r2SCAN+U run on α-VO(TeO3) (space group P21/c) finished: constant-volume heat capacity at 50 K = 16.2 J/(mol K), constant-volume heat capacity at 100 K = 45.0 J/(mol K), constant-volume heat capacity at 200 K = 87.6 J/(mol K), constant-volume heat capacity at 298 K = 111.6 J/(mol K), constant-volume heat capacity at 600 K = 137.4 J/(mol K), constant-volume heat capacity at 1000 K = 145.2 J/(mol K)
DFT (r2SCAN) run on strontium orthogermanate (Sr2GeO4) (space group Ama2, No. 40) finished: phonon entropy at 50 K = 19.6 J/(mol K), phonon entropy at 100 K = 57.4 J/(mol K), phonon entropy at 200 K = 123.9 J/(mol K), phonon entropy at 298 K = 175.7 J/(mol K), phonon entropy at 600 K = 282.8 J/(mol K), phonon entropy at 1000 K = 368.2 J/(mol K)